Calculated properties

* Sn$_{4}$Pd$_{2}$La$_{3}$ in C2/m, no. 12: PBEsol volume of the unit cell (18 atoms) 461.9 Å³